At the r2SCAN+U level, triclinic V<sub>5</sub>O<sub>9</sub> [P1] shows a net magnetic moment of 0.5 μB per atom. At the r2SCAN meta-GGA level, hexagonal FeCo<sub>4</sub>Pt [P6/mmm] shows a site moments (Fe) of 3.06 μB, a site moments (Co) of 2.01 μB and a site moments (Pt) of 0.33 μB. According to r2SCAN meta-GGA, monoclinic Ti<sub>5</sub>TaN<sub>6</sub> [C2/m] has a permittivity at 633 nm (ε1) of -13 and a permittivity at 633 nm (ε2) of 2.8. At the GW (G0W0@r2SCAN) level, orthorhombic InWO<sub>4</sub> [Cmmm] shows a theoretical least direct gap of 2.04 eV, a distance between the two spins' valence tops of 2.65 eV, a distance between the two spins' conduction bottoms of 0.20 eV, a quasiparticle weight at valence top of 0.75 and a quasiparticle weight at conduction bottom of 0.78. According to r2SCAN meta-GGA, rhombohedral UTaC<sub>2</sub> [R-3m] has a shear modulus of 153 GPa and a Young's modulus of 375 GPa. At the r2SCAN+rVV10 level, a film of P6/mmm ZrB<sub>2</sub>(10-11) on I4/mmm Bi<sub>2</sub>O<sub>2</sub>Se(101) (remark: this method failed a lab check: work of separation) shows a work of separation of 1.34 J/m². According to r2SCAN+rVV10, the 119Sn Mössbauer spectrum of tetragonal Y<sub>2</sub>SnTe [P4/mmm] has an isomer shift against CaSnO3 or SnO2 (Sn) of 1.90 mm/s, a quadrupole splitting (Sn) of 0.13 mm/s, a field gradient Vzz (Sn) of -1.57 ×10²¹ V/m² and a field gradient's asymmetry (Sn) of 0.00. According to r2SCAN+rVV10, amorphous Ta80Y14Al6 oxide (remark: a learned potential made the glass) has a mean Born charge (Al) of 3.20 e, a mean Born charge (O) of -2.40 e, a mean Born charge (Ta) of 5.94 e and a mean Born charge (Y) of 4.20 e. According to r2SCAN+U, brownmillerite-type La<sub>2</sub>Co<sub>2</sub>O<sub>5</sub> has a density of 6.34 g/cm³ and an energy above competing phases of 24 meV/atom. At the r2SCAN meta-GGA level, trigonal Ba<sub>2</sub>NiCu<sub>3</sub>Si<sub>2</sub> [P3m1] shows a shear modulus of 29.1 GPa, a Young's modulus of 76.4 GPa, a Poisson ratio of 0.31, a density of 5.78 g/cm³, a hydrostatic bulk modulus of 66.5 GPa and a universal anisotropy index of 3.5. At the r2SCAN and HSE06 level, triclinic Cu<sub>3</sub>Nb<sub>2</sub>O<sub>8</sub> [P-1] shows a strongest infrared line of 530 cm-1, a strongest infrared line's intensity of 3115 km/mol, a total infrared intensity of 13785 km/mol and a highest polar longitudinal frequency of 865 cm-1. According to PET-OMat-S (machine-learned potential), the cubic MnRh<sub>2</sub>Ga (110) surface [Fm-3m] (10.6 Å slab) has a surface energy of 1.8 J/m².